Task: estimate the r2SCAN meta-GGA result for RbAg₄Br₅ (I4̄, No. 82).
Answer: net moment per formula unit 0.00 μB

Q: What does HSE06 hybrid DFT give for La₄CuO₇ (C2/m, No. 12)?
A: The net moment per formula unit is 0.00 μB.

Q: What does r2SCAN meta-GGA give for Be₃Co₂S₅ (I4̄m2, No. 119)?
A: The net moment per formula unit is 0.00 μB.

Task: estimate the r2SCAN+rVV10 result for CuPtSbS2 (Cmc21).
Answer: net moment per formula unit 0.00 μB

Task: estimate the r2SCAN+U result for CsMnVF6 (Imma).
Answer: net moment per formula unit 0.00 μB

Task: estimate the r2SCAN meta-GGA result for alpha-barium pentafluoroaluminate.
Answer: net moment per formula unit 0.00 μB

Q: What does r2SCAN meta-GGA give for K₂NaMnH₆ (Fm3̄m, No. 225) (remark: the magnetic order is undecided)?
A: The net moment per formula unit is 2.0 μB.

Q: What does r2SCAN+U+rVV10 give for YFeAsO₆ (P1, No. 1)?
A: The net moment per formula unit is 0.00 μB.

Task: estimate the r2SCAN+U result for Li₇Fe₉O₁₆ (P222, No. 16).
Answer: net moment per formula unit 3.00 μB

Task: estimate the r2SCAN+rVV10 result for Sr3CdO4 (R-3m).
Answer: net moment per formula unit 0.00 μB

Task: estimate the r2SCAN meta-GGA result for L10 iron palladium (P4/mmm, No. 123).
Answer: net moment per formula unit 3.46 μB

Q: What does r2SCAN meta-GGA give for NaLuMnSc2F12 (P1) (remark: the magnetic order is undecided)?
A: The net moment per formula unit is 5.00 μB.

Task: estimate the r2SCAN meta-GGA result for Cu3Sc2AlO6 (P-3m1).
Answer: net moment per formula unit 0.00 μB

Task: estimate the vdW-DF-C09 result for potassium hexafluoroosmate(V) (KOsF₆) (R3̄m, No. 166) (remark: another spin order may be lower).
Answer: net moment per formula unit 3.00 μB

Q: What does r2SCAN meta-GGA give for Zr₅Nb₃Cd₂Al₄ (Pm, No. 6)?
A: The net moment per formula unit is 0.00 μB.

Task: estimate the r2SCAN meta-GGA result for Na6Ag7 (R-3m).
Answer: net moment per formula unit 0.00 μB

Q: What does r2SCAN meta-GGA give for LiFeBr₂I₂ (C2, No. 5)?
A: The net moment per formula unit is 0.00 μB.

Task: estimate the r2SCAN meta-GGA result for Be₄In₃Al₅S₁₆ (P1, No. 1).
Answer: net moment per formula unit 0.00 μB

Q: What does r2SCAN+rVV10 give for Bi2WO6 (C2/m)?
A: The net moment per formula unit is 0.00 μB.

Task: estimate the r2SCAN+rVV10 result for Ca₃Ti₂Ir₂O₁₂ (P1, No. 1).
Answer: net moment per formula unit 4.00 μB

Task: estimate the r2SCAN+rVV10 result for K₂NaAuO₂ (Ibam, No. 72).
Answer: net moment per formula unit 0.00 μB

Q: What does r2SCAN meta-GGA give for TaMoIr₂Co₄ (Amm2, No. 38) (remark: another spin order may be lower)?
A: The net moment per formula unit is 3.15 μB.

Q: What does HSE06 hybrid DFT give for LaMnGa (P4/nmm, No. 129) (remark: not the ground state)?
A: The net moment per formula unit is 3.98 μB.

Q: What does r2SCAN meta-GGA give for ZnIn2SnO6 (R3)?
A: The net moment per formula unit is 0.00 μB.

Task: estimate the r2SCAN meta-GGA result for Co2PdPt9 (P4/mmm).
Answer: net moment per formula unit 6.91 μB

Task: estimate the r2SCAN+SOC result for PdNi2Al (P4/mmm) (remark: another spin order may be lower).
Answer: net moment per formula unit 0.82 μB

Q: What does r2SCAN meta-GGA give for DyNiRh (Imma) (remark: 4f moments left out)?
A: The net moment per formula unit is 0.00 μB.

Q: What does HSE06 hybrid DFT give for MnAu4 (C2/m) (remark: not the ground state)?
A: The net moment per formula unit is 0.00 μB.

Q: What does HSE06 hybrid DFT give for LiBeP (P6₃/mmc, No. 194)?
A: The net moment per formula unit is 0.00 μB.

Q: What does r2SCAN meta-GGA give for CoNiAgCu (Pmm2, No. 25) (remark: another spin order may be lower)?
A: The net moment per formula unit is 2.43 μB.

Q: What does r2SCAN meta-GGA give for Nd7Ni5In6Ge3 (P-6) (remark: 4f moments left out)?
A: The net moment per formula unit is 0.00 μB.

Q: What does r2SCAN meta-GGA give for Ca2Zn12Al5 (R-3m)?
A: The net moment per formula unit is 0.00 μB.